Calculated properties

compound  space group  case  method  remark  result
AlSbO4  Cmcm  -  HSE06+BSE  -  binding energy of the lowest zero-momentum exciton 0.559 eV; refractive index at 589 nm including excitonic effects 2.042
trigonal Tl2Al2Sb2O7  P-3m1, trigonal  -  r2SCAN meta-GGA  -  CBM effective mass 0.57 m_e
silicon aluminum lithium oxide glass (Al/(Si+Al+Li) = 0.26, Li/(Si+Al+Li) = 0.12)  -  -  r2SCAN+rVV10  a learned potential made the glass  average Born effective charge of Al 2.66 e; average Born effective charge of Li 1.07 e; average Born effective charge of O -1.65 e; average Born effective charge of Si 3.16 e
K2NaAg3Sb2  R-3m  -  r2SCAN+D3(BJ)-ATM  -  calculated Eg (direct) 1.369 eV
Ca2AuSb  Fm-3m  Ge on Sb's site  r2SCAN+rVV10 with HSE06 band edges  -  acceptor level (0/-) above Ev 0.00 eV; acceptor level (0/-) below Ec 0.36 eV
C8H5CuN2O2  P21/c  -  r2SCAN+rVV10 shifted to the HSE06 gap  -  static refractive index n(0) 2.01; electronic part of the relative permittivity (εel) 4.04; n at 589 nm 2.18; birefringence in the long-wavelength limit 0.460; optical birefringence at 589 nm 0.646; direct absorption edge (α = 1 μm⁻¹) 2.01 eV
trigonal CuGa15Si16O48  P31m, trigonal  -  r2SCAN meta-GGA  -  shear modulus 69 GPa; Young's modulus 179 GPa
CuPdCl6  C2/m  -  r2SCAN+U+rVV10  -  magnetic moment per atom 0.0 μ_B/atom
orthorhombic FeRh4Ir  Pmmm, orthorhombic  -  r2SCAN meta-GGA  metallic, and in good metals electrons carry most of the heat  ratio of bulk to shear moduli (K/G) 2.14; speed of sound (longitudinal) 5.68 km/s; vt 3.05 km/s; mean sound speed 3.41 km/s; Debye temperature θD 424 K; κL,min 1.1 W/(m·K)
Ni3Au2Ga8  Cmmm  -  r2SCAN meta-GGA  -  hyperbolic window width 0.00 eV; interband ε2 averaged over 800–2500 nm 40
monoclinic Rb6InAs3  P21/m, monoclinic  -  r2SCAN+rVV10  -  occupied As 4s band center relative to the valence band maximum -9.19 eV; As 4p PDOS per atom integrated over occupied states 4.5; occupied As 4p band center relative to the valence band maximum -0.86 eV
tetragonal La3MgH4  P4/mmm, tetragonal  -  r2SCAN meta-GGA  -  mass density 4.70 g cm⁻³; energy relative to competing phases 30 meV/atom; energy of cohesion 3.41 eV/atom; DOS at EF 0.58 per eV per atom
rhombohedral TlInAt2  R-3m, rhombohedral  -  r2SCAN+rVV10  -  EFG Vzz (Tl) -0.26 ×10²¹ V/m²; EFG asymmetry parameter η at the Tl site 0.00; EFG Vzz (In) 0.117 ×10²¹ V/m²; EFG asymmetry parameter η at the In site 0.00; magnitude of CQ(In) 2.19 MHz; frequency of the uppermost In NQR line 0.365 MHz
tetragonal C5H5NO  P41212, tetragonal  under 4 GPa pressure  HSE06+D3  -  calculated Eg (direct) 4.279 eV; harmonic mean of the directional hole effective masses 2.459 m_e
Cr2Ni9Rh  P4/mmm  -  r2SCAN meta-GGA  -  imaginary part of the dielectric constant due to interband transitions at 0.5 eV 102; imaginary part of the dielectric constant due to interband transitions at 0.75 eV 70; imaginary part of the dielectric constant due to interband transitions at 1 eV 62; imaginary part of the dielectric constant due to interband transitions at 1.25 eV 49; imaginary part of the dielectric constant due to interband transitions at 1.5 eV 37; imaginary part of the dielectric constant due to interband transitions at 2 eV 24
zinc-blende InSb  F-43m, cubic  mobile holes (h⁺)  HSE06 + SOC  -  Seebeck coefficient at 300 K and a carrier concentration of 1e+18 cm⁻³ 342 uV/K; Seebeck coefficient at 300 K and a carrier concentration of 1e+19 cm⁻³ 203 uV/K; Seebeck coefficient at 300 K and a carrier concentration of 1e+20 cm⁻³ 68 uV/K